formula & space group & theory & cell volume V (hexagonal axes, 48 atoms) [Å³] \\
\hline
InAl$_7$As$_5$Sb$_3$ & R3m & r2SCAN & 1245 \\